First-principles data

1. As4TeSe5 in P1: r²SCAN+rVV10 theoretical density 4.92 g/cm3, energy relative to competing phases 45 meV atom⁻¹, atomisation energy per atom 2.90 eV per atom
2. KZnAs in P-6m2: PBEsol lowest Γ-point phonon frequency excluding acoustic modes (imaginary reported as negative) 92.62 1/cm, directionally averaged lattice thermal conductivity κL at 300 K 3.238 W/m·K, κL perpendicular to c at 300 K 4.219 W/m·K, phonon thermal conductivity along the c-axis at 300 K 1.277 W/m·K, Tr(κL)/3 at 300 K with zero isotopic mass variance 3.279 W/m·K
3. HBO2 in P212121, gap: G0W0: the Bethe-Salpeter equation (on r²SCAN's bands, from G0W0's gap) calculated excitation energy of the lowest bright exciton (using the G0W0 quasiparticle gap) 10.11 eV
4. K3AcBr6 in R3: r²SCAN0 magnetization M 0.00 Bohr magnetons per atom
5. ZnZrO3 in R3c: r2SCAN theoretical density 5.82 g/cm3, energy relative to competing phases 87 meV atom⁻¹, atomisation energy per atom 5.95 eV per atom
6. IrAsP in P21/c: r2SCAN volume 16.5 Å^3/atom
7. RbPbLuF6 in Cmc21: PBE volume 16.4 Å^3/atom
8. LiLaSnP2 in Pnma: r2SCAN theoretical density 4.40 g/cm3, atomisation energy per atom 4.05 eV per atom